Computed values

Task: estimate the r²SCAN result for Mg3ZrTi2N6 (C2/m).
Answer: ratio of bulk to shear moduli (K/G) 1.35, longitudinal sound velocity 9.42 km s⁻¹, transverse acoustic velocity 5.75 km s⁻¹, average speed of sound 6.35 km s⁻¹, Debye temp. 868 K and κL,min 2.5 W m⁻¹ K⁻¹

Q: What does r²SCAN give for Ba2Ge (No. 62)?
A: The ratio of bulk to shear moduli (K/G) is 1.90, the longitudinal sound velocity is 2.86 km s⁻¹, the transverse acoustic velocity is 1.59 km s⁻¹, the average speed of sound is 1.77 km s⁻¹, the Debye temp. is 156 K and the κL,min is 0.29 W m⁻¹ K⁻¹.

Q: What does r²SCAN give for CaYRh4Sn2 (P-6m2) (remark: metallic, and in good metals electrons carry most of the heat)?
A: The ratio of bulk to shear moduli (K/G) is 2.15, the longitudinal sound velocity is 4.14 km s⁻¹, the transverse acoustic velocity is 2.22 km s⁻¹, the average speed of sound is 2.48 km s⁻¹, the Debye temp. is 273 K and the κL,min is 0.65 W m⁻¹ K⁻¹.

Task: estimate the r²SCAN result for YZr4Ru5 (No. 123) (remark: metallic, and in good metals electrons carry most of the heat).
Answer: ratio of bulk to shear moduli (K/G) 2.11, longitudinal sound velocity 5.59 km s⁻¹, transverse acoustic velocity 3.01 km s⁻¹, average speed of sound 3.36 km s⁻¹, Debye temp. 383 K and κL,min 0.95 W m⁻¹ K⁻¹

Q: What does r²SCAN give for La2Co3NiP4 (No. 115) (remark: metallic, and in good metals electrons carry most of the heat)?
A: The ratio of bulk to shear moduli (K/G) is 1.65, the longitudinal sound velocity is 6.10 km s⁻¹, the transverse acoustic velocity is 3.53 km s⁻¹, the average speed of sound is 3.92 km s⁻¹, the Debye temp. is 471 K and the κL,min is 1.2 W m⁻¹ K⁻¹.

Task: estimate the r²SCAN result for CuPt-ordered GaAs0.5P0.5.
Answer: ratio of bulk to shear moduli (K/G) 1.52, longitudinal sound velocity 5.61 km s⁻¹, transverse acoustic velocity 3.33 km s⁻¹, average speed of sound 3.68 km s⁻¹, Debye temp. 395 K and κL,min 0.88 W m⁻¹ K⁻¹

Q: What does r²SCAN give for Ca3AuAl3Sn2 (No. 189) (remark: metallic, and in good metals electrons carry most of the heat)?
A: The ratio of bulk to shear moduli (K/G) is 1.32, the longitudinal sound velocity is 4.85 km s⁻¹, the transverse acoustic velocity is 2.98 km s⁻¹, the average speed of sound is 3.29 km s⁻¹, the Debye temp. is 344 K and the κL,min is 0.74 W m⁻¹ K⁻¹.

Q: What does r²SCAN give for Ba3Sc2TeO9 (No. 186)?
A: The ratio of bulk to shear moduli (K/G) is 2.24, the longitudinal sound velocity is 5.58 km s⁻¹, the transverse acoustic velocity is 2.95 km s⁻¹, the average speed of sound is 3.30 km s⁻¹, the Debye temp. is 402 K and the κL,min is 1.1 W m⁻¹ K⁻¹.

Task: estimate the r²SCAN result for V3Fe2Pt3 (No. 71) (remark: metallic, and in good metals electrons carry most of the heat).
Answer: ratio of bulk to shear moduli (K/G) 2.32, longitudinal sound velocity 4.83 km s⁻¹, transverse acoustic velocity 2.53 km s⁻¹, average speed of sound 2.83 km s⁻¹, Debye temp. 350 K and κL,min 0.95 W m⁻¹ K⁻¹

Task: estimate the r2SCAN+rVV10 result for C8H23AgN2O5 (No. 2).
Answer: ratio of bulk to shear moduli (K/G) 2.83, longitudinal sound velocity 3.70 km s⁻¹, transverse acoustic velocity 1.82 km s⁻¹, average speed of sound 2.04 km s⁻¹, Debye temp. 302 K and κL,min 1.0 W m⁻¹ K⁻¹

Task: estimate the r2SCAN+rVV10 result for rock-salt BaS (Fm-3m).
Answer: ratio of bulk to shear moduli (K/G) 1.76, longitudinal sound velocity 4.37 km s⁻¹, transverse acoustic velocity 2.48 km s⁻¹, average speed of sound 2.76 km s⁻¹, Debye temp. 257 K and κL,min 0.51 W m⁻¹ K⁻¹

Task: estimate the r²SCAN result for V3MnPd12 (No. 123) (remark: metallic, and in good metals electrons carry most of the heat).
Answer: ratio of bulk to shear moduli (K/G) 2.38, longitudinal sound velocity 5.11 km s⁻¹, transverse acoustic velocity 2.65 km s⁻¹, average speed of sound 2.96 km s⁻¹, Debye temp. 361 K and κL,min 0.97 W m⁻¹ K⁻¹

Q: What does r²SCAN give for SmTl3 (No. 221) (remark: metallic, and in good metals electrons carry most of the heat)?
A: The ratio of bulk to shear moduli (K/G) is 2.73, the longitudinal sound velocity is 2.63 km s⁻¹, the transverse acoustic velocity is 1.31 km s⁻¹, the average speed of sound is 1.47 km s⁻¹, the Debye temp. is 145 K and the κL,min is 0.32 W m⁻¹ K⁻¹.

Task: estimate the r²SCAN result for Ni5CuZn3 (P-62m) (remark: metallic, and in good metals electrons carry most of the heat).
Answer: ratio of bulk to shear moduli (K/G) 3.10, longitudinal sound velocity 5.28 km s⁻¹, transverse acoustic velocity 2.51 km s⁻¹, average speed of sound 2.82 km s⁻¹, Debye temp. 373 K and κL,min 1.1 W m⁻¹ K⁻¹

Task: estimate the r²SCAN result for HfRh5Al4 (No. 123) (remark: metallic, and in good metals electrons carry most of the heat).
Answer: ratio of bulk to shear moduli (K/G) 1.94, longitudinal sound velocity 6.10 km s⁻¹, transverse acoustic velocity 3.37 km s⁻¹, average speed of sound 3.76 km s⁻¹, Debye temp. 465 K and κL,min 1.2 W m⁻¹ K⁻¹

Task: estimate the r²SCAN result for SrPd2Al8 (No. 12) (remark: metallic, and in good metals electrons carry most of the heat).
Answer: ratio of bulk to shear moduli (K/G) 1.83, longitudinal sound velocity 6.07 km s⁻¹, transverse acoustic velocity 3.42 km s⁻¹, average speed of sound 3.80 km s⁻¹, Debye temp. 431 K and κL,min 1.0 W m⁻¹ K⁻¹

Q: What does r²SCAN give for LaY7O12 (C2/c)?
A: The ratio of bulk to shear moduli (K/G) is 2.34, the longitudinal sound velocity is 6.65 km s⁻¹, the transverse acoustic velocity is 3.47 km s⁻¹, the average speed of sound is 3.89 km s⁻¹, the Debye temp. is 466 K and the κL,min is 1.2 W m⁻¹ K⁻¹.

Q: What does r²SCAN give for Mg2TiAu3 (P4/mmm) (remark: metallic, and in good metals electrons carry most of the heat)?
A: The ratio of bulk to shear moduli (K/G) is 2.66, the longitudinal sound velocity is 3.82 km s⁻¹, the transverse acoustic velocity is 1.91 km s⁻¹, the average speed of sound is 2.14 km s⁻¹, the Debye temp. is 247 K and the κL,min is 0.63 W m⁻¹ K⁻¹.

Task: estimate the r2SCAN+rVV10 result for AgAlTe2 (I-42d).
Answer: ratio of bulk to shear moduli (K/G) 2.94, longitudinal sound velocity 3.68 km s⁻¹, transverse acoustic velocity 1.78 km s⁻¹, average speed of sound 2.00 km s⁻¹, Debye temp. 191 K and κL,min 0.42 W m⁻¹ K⁻¹

Task: estimate the r²SCAN result for Y2Co3Ga9 (Cmcm) (remark: metallic, and in good metals electrons carry most of the heat).
Answer: ratio of bulk to shear moduli (K/G) 1.60, longitudinal sound velocity 5.42 km s⁻¹, transverse acoustic velocity 3.17 km s⁻¹, average speed of sound 3.51 km s⁻¹, Debye temp. 420 K and κL,min 1.1 W m⁻¹ K⁻¹

Task: estimate the r²SCAN result for Co3IrAl4 (P4/mmm) (remark: metallic, and in good metals electrons carry most of the heat).
Answer: ratio of bulk to shear moduli (K/G) 1.51, longitudinal sound velocity 6.74 km s⁻¹, transverse acoustic velocity 4.00 km s⁻¹, average speed of sound 4.43 km s⁻¹, Debye temp. 577 K and κL,min 1.6 W m⁻¹ K⁻¹

Q: What does r²SCAN give for VPdAu2 (No. 11) (remark: metallic, and in good metals electrons carry most of the heat)?
A: The ratio of bulk to shear moduli (K/G) is 2.95, the longitudinal sound velocity is 3.95 km s⁻¹, the transverse acoustic velocity is 1.91 km s⁻¹, the average speed of sound is 2.14 km s⁻¹, the Debye temp. is 253 K and the κL,min is 0.68 W m⁻¹ K⁻¹.

Task: estimate the r²SCAN result for NiRuP6 (No. 12) (remark: metallic, and in good metals electrons carry most of the heat).
Answer: ratio of bulk to shear moduli (K/G) 1.44, longitudinal sound velocity 7.89 km s⁻¹, transverse acoustic velocity 4.74 km s⁻¹, average speed of sound 5.24 km s⁻¹, Debye temp. 626 K and κL,min 1.6 W m⁻¹ K⁻¹

Task: estimate the r²SCAN result for Pd3AuSn2 (P-3m1) (remark: metallic, and in good metals electrons carry most of the heat).
Answer: ratio of bulk to shear moduli (K/G) 6.61, longitudinal sound velocity 3.71 km s⁻¹, transverse acoustic velocity 1.32 km s⁻¹, average speed of sound 1.50 km s⁻¹, Debye temp. 172 K and κL,min 0.53 W m⁻¹ K⁻¹